## BiScO2S [P4mm, no. 99]
LDA results
average high-frequency dielectric constant: 7.406
long-wavelength index of refraction (isotropic average): 2.721
birefringence n∥ − n⊥ relative to the optic axis: -0.369
lowest Γ-point phonon frequency excluding acoustic modes (imaginary reported as negative): 62.62 1/cm

## ordered Mg0.4Zn0.6O [Imm2, no. 44]
PBEsol results
average high-frequency dielectric constant: 4.086
long-wavelength index of refraction (isotropic average): 2.021

## TlHBr2 [I4/mcm]
r2SCAN results
average high-frequency dielectric constant: 4.072
long-wavelength index of refraction (isotropic average): 2.018

## CaMg3H4N4 [P2, no. 3]
SOGGA results
average high-frequency dielectric constant: 4.241
long-wavelength index of refraction (isotropic average): 2.059

## ordered In0.5Ga0.5S0.5Te0.25Se0.25 [Pm, no. 6]
PBEsol results
remark: doubtful
average high-frequency dielectric constant: 12.48
long-wavelength index of refraction (isotropic average): 3.533

## CdI2Cl [C2, no. 5]
PBEsol results
average high-frequency dielectric constant: 5.055
long-wavelength index of refraction (isotropic average): 2.248

## ordered Mg0.2Cd0.8Te0.4S0.6 [Cm, no. 8]
r2SCAN+D3(BJ) results
remark: doubtful
average high-frequency dielectric constant: 5.897
long-wavelength index of refraction (isotropic average): 2.428

## BaTiN2 [P4/nmm]
PBEsol results
remark: doubtful
average high-frequency dielectric constant: 9.314
orientation-averaged phonon thermal conductivity at 300 K: 8.825 W/m·K
lattice contribution to the thermal conductivity normal to the c axis at 300 K: 9.948 W/m·K
c-axis component of the lattice thermal conductivity tensor at 300 K: 6.581 W/m·K
directionally averaged lattice thermal conductivity at 300 K without isotope scattering: 8.889 W/m·K
long-wavelength index of refraction (isotropic average): 3.052

## ScNaSSe [R3m, no. 160]
PBEsol results
average high-frequency dielectric constant: 6.223
long-wavelength index of refraction (isotropic average): 2.494
birefringence n∥ − n⊥ relative to the optic axis: -0.587